DFT results

r2SCAN run on MnCuAu2 (Pmmn) finished: electric field gradient V_zz at Mn = 0.74 ×10²¹ V/m², asymmetry parameter of the electric field gradient at Mn = 0.21, magnitude of C_Q(Mn) = 5.93 MHz, highest Mn NQR frequency = 1.76 MHz, electric field gradient V_zz at Cu = 1.22 ×10²¹ V/m², asymmetry parameter of the electric field gradient at Cu = 0.31
r2SCAN run on Sr2Au3In2 (Cmcm) finished: electric field gradient V_zz at In = 6.97 ×10²¹ V/m², asymmetry parameter of the electric field gradient at In = 0.57, magnitude of C_Q(In) = 130 MHz, highest In NQR frequency = 21.1 MHz